Computed values

Formula  Space group  Theory  Result
B1 potassium bromide  -  PET-OMAD-S (machine-learned potential)  cell volume 280.9 Å³; number of atoms in the cell 8
Cs6As2Se7  P2_1/m, #11  HSE06+D3  volume of the conventional unit cell 1115 Å³; number of formula units Z 2; volume per atom 37.18 Å³
Ba2InTe4  P-1, #2  r2SCAN+rVV10  unit-cell volume 1072 Å³; number of atoms in the cell 28
Li2Ge2O5 (lithium digermanate)  Ccc2, #37  r2SCAN+rVV10  volume of the unit cell (36 atoms) 445.3 Å³
ordered HgBe2S1.5Se1.5  P3m1, #156  HISS+SOC  cell volume V (12 atoms) 227.6 Å³
Sc8AsPS4  Amm2, #38  r2SCAN  volume of the conventional unit cell (Z = 2) 534.3 Å³
CuCNS  P6_3mc, #186  MACE-MPA-0 (machine-learned potential)  unit cell volume 143.5 Å³; number of formula units Z 2
InGaAl2As2Sb2  P2, #3  r2SCANh  volume of the unit cell 216.8 Å³; number of formula units Z 1
GeBi2Te4  C2/m, #12  rev-vdW-DF2  conventional cell volume (Z = 2) 455.8 Å³
fluorite-type barium dibromide  Fm-3m, #225  r2SCAN  unit-cell volume (12 atoms) 460.3 Å³
Ti2W5  Fmmm, #69  EAM (force field)  cell volume V (28 atoms) 457.8 Å³
Ba2TiPbO6  P4/mmm  PBE  cell volume 145.9 Å³; number of atoms in the cell 10; volume per atom 14.59 Å³
LaSc2NbS6  P2_1/c, #14  r2SCAN+rVV10  volume of the conventional unit cell (Z = 8) 1702 Å³; volume per atom 21.27 Å³
Pt4Ag  C2/m  HSE06  volume of the unit cell 154.8 Å³; number of atoms in the cell 10
TiAgZnGa  Pmmm, #47  MS-B86bl  unit-cell volume (4 atoms) 63.27 Å³; volume per atom 15.82 Å³
CsRb3Pd2H4  Amm2, #38  PBEsol  volume of the unit cell 472.1 Å³; number of formula units Z 2
TeSe  P1, #1  r2SCAN+rVV10  volume of the unit cell 181.0 Å³; number of atoms in the cell 6
CaPt6B2  P6/mmm, #191  PBEsol  unit cell volume (Z = 1) 144.7 Å³; volume per atom 16.08 Å³
CaMgPt2Al2  P-3m1, #164  r2SCAN  unit cell volume (Z = 1) 114.1 Å³
Li19Ga8C48  P-3m1, #164  r2SCAN+rVV10  unit-cell volume 768.0 Å³; number of formula units Z 1; volume per atom 10.24 Å³
Na2MgGeO4  Pc, #7  r2SCAN  cell volume (Z = 2) 213.1 Å³
C8H10BLiO10  P-1  r2SCAN+rVV10  unit cell volume (Z = 2) 573.6 Å³; volume per atom 9.560 Å³
NaPbSeCl  R3m, #160  LDA  unit cell volume (hexagonal axes) 304.0 Å³; number of formula units Z 3
Cs2KMnF6  I4/mmm, #139  r2SCAN+U+rVV10  cell volume (20 atoms) 360.4 Å³
C2H2N2S  Pnma, #62  rVV10  volume of the unit cell (Z = 4) 388.9 Å³
ordered Cd0.25Hg0.25Zn0.5Se  P3m1, #156  optB86b-vdW  conventional cell volume (8 atoms) 209.5 Å³; volume per atom 26.19 Å³
w-boron nitride  P6_3mc, #186  PBEsol  conventional cell volume (Z = 2) 23.48 Å³
AuNi3Ag2Sn2  Pmm2, #25  PBE  unit-cell volume 128.1 Å³; number of atoms in the cell 8
Ti5AlGeSi8  Amm2, #38  r2SCAN  unit cell volume 868.8 Å³; number of formula units Z 4; volume per atom 14.48 Å³
Hg2CdSeS2  Cmc2_1, #36  r2SCAN+rVV10  cell volume V (Z = 4) 635.8 Å³; volume per atom 26.49 Å³
ZrSiC2  Pmc2_1, #26  PBE  volume of the conventional unit cell (Z = 2) 104.4 Å³; volume per atom 13.05 Å³
Nb2Mn2FeSi  C2/m, #12  r2SCAN  cell volume 163.0 Å³; number of atoms in the cell 12; volume per atom 13.58 Å³